* SnSi2O6 (space group P-1): r2SCAN+rVV10 magnetic moment per atom 0.00 μB per atom
* La2Au3Si3 (space group Pmmn): DFT (r2SCAN) calculated bandgap 0.00 eV
* K3Tb(PO4)2 (space group P21/m), at 300 K: DFT (r2SCAN) κL,a 1.0 W/(m·K), c-axis lattice thermal conductivity 1.4 W/(m·K)
* BiAlO3 (space group Pcca): DFT (r2SCAN) one-dimensional rms displacement of Bi atoms at 298 K 0.080 Å, one-dimensional rms displacement of Al atoms at 298 K 0.070 Å, one-dimensional rms displacement of O atoms at 298 K 0.094 Å
* alpha-Al2O3 (space group R-3c), Ga(Al)-Mg(Al) complex: hybrid DFT (HSE06) (remark: some electrons of Ga_Al–Mg_Al(-3) may be the host's own) metastable (2-/3-) thermodynamic transition level above the valence band edge 7.52 eV, metastable (2-/3-) thermodynamic transition level below the conduction band edge 0.58 eV
* LiCl(100) grown on cubic C(100): r2SCAN+rVV10 interface separation energy 0.487 J m-2, shortest film–substrate distance 2.66 Å, interface dipole -0.0117 eV
* Ca2CdAsSb (space group Cmc2_1), Cu(Cd) defect, 1 in 6: DFT (r2SCAN) (remark: doubtful) energy of substitution 0.91 eV
* K3NaP2O7 (space group C222_1): DFT (r2SCAN) E above hull 0.0 meV per atom, energy of cohesion 4.77 eV per atom, theoretical density 2.58 g cm⁻³